Simulation summary

Formula & Theory & Remark & Result \\
\hline
Au(111) grown on Ba3V2O8(0001) & r²SCAN+rVV10 & this method failed a lab check: work of separation & work per unit area to separate the interface into two free surfaces 0.478 J/m2 \\
P42/mbc PdSe(001) on Fdd2 Sr3As4(110) & r²SCAN+rVV10 & - & work per unit area to separate the interface into two free surfaces 1.44 J/m2; minimum atom–atom distance between film and substrate 2.38 Å; interface dipole potential step ΔV 1.82 eV \\
Bi2TeO6(010) grown on trigonal Si3N4(10-10) & r²SCAN+rVV10 & - & work per unit area to separate the interface into two free surfaces 3.81 J/m2; minimum atom–atom distance between film and substrate 1.62 Å; interface dipole potential step ΔV -0.860 eV \\
BiGaO3(100) grown on Cs2PtCl6(100) & r²SCAN+rVV10 & - & work per unit area to separate the interface into two free surfaces 0.22 J/m2; minimum atom–atom distance between film and substrate 2.89 Å; interface dipole potential step ΔV -0.03 eV \\
AlAs(110) grown on AlInP2(112) [zincblende (110)] & r²SCAN+rVV10 & - & work per unit area to separate the interface into two free surfaces 2.00 J/m2; minimum atom–atom distance between film and substrate 2.36 Å; interface dipole potential step ΔV 0.0591 eV \\
HfO2(010) [Pbca] grown on InPO4(011) & r²SCAN+rVV10 & - & work per unit area to separate the interface into two free surfaces 1.77 J/m2; minimum atom–atom distance between film and substrate 2.00 Å \\
Al5C3N(0001) grown on InP(110) & r²SCAN+rVV10 & - & work per unit area to separate the interface into two free surfaces 0.506 J/m2; minimum atom–atom distance between film and substrate 2.50 Å; interface dipole potential step ΔV -0.592 eV \\
Pnma Co2Si(001) on P4/mbm Nb3Si2(110) & r²SCAN+rVV10 & - & work per unit area to separate the interface into two free surfaces 4.77 J/m2; minimum atom–atom distance between film and substrate 2.19 Å; contact potential across the interface 0.0432 eV \\
F-43m InAs(111)A on Fm-3m PbF2(111), fit 3 & r²SCAN+rVV10 & - & work per unit area to separate the interface into two free surfaces 0.688 J/m2; minimum atom–atom distance between film and substrate 2.29 Å; interface dipole potential step ΔV 0.377 eV \\
YB2(11-20) grown on Cu2SiSe3(010) & r²SCAN+rVV10 & this method failed a lab check: work of separation & work per unit area to separate the interface into two free surfaces 2.12 J/m2 \\
Pd3Sn(100) grown on Ba2SnO4(001) & r²SCAN+rVV10 & this method failed a lab check: work of separation & work per unit area to separate the interface into two free surfaces 0.962 J/m2 \\
C2/c ZrMo2O8(001) on I-42d CuGaSe2(110) & r²SCAN+rVV10 & - & work per unit area to separate the interface into two free surfaces 0.459 J/m2; minimum atom–atom distance between film and substrate 1.97 Å; interface dipole potential step ΔV -0.0727 eV \\
Sr3SiO(100) grown on zinc-blende BN(110) & r²SCAN+rVV10 & - & work per unit area to separate the interface into two free surfaces 0.67 J/m2; minimum atom–atom distance between film and substrate 2.71 Å; interface dipole potential step ΔV -1.58 eV \\
Co(0001) on TiO2-ended SrTiO3(001) (cubic perovskite structure) & r²SCAN+rVV10 & this method failed a lab check: a work of adhesion's change between two substrates & reversible work per unit area to separate the interface into two free surfaces 1.42 J/m2; effective work of adhesion min(W_sep, 2γ_metal) 1.42 J/m2; equilibrium contact angle 116 ° \\
VNi3(001) grown on CrB4(101) & r²SCAN+rVV10 & - & work per unit area to separate the interface into two free surfaces 4.75 J/m2; minimum atom–atom distance between film and substrate 1.98 Å; contact potential across the interface -0.494 eV \\
La2SiO5(100) grown on YN(100) & r²SCAN+rVV10 & - & work per unit area to separate the interface into two free surfaces 0.90 J/m2; minimum atom–atom distance between film and substrate 2.36 Å; interface dipole potential step ΔV -0.73 eV \\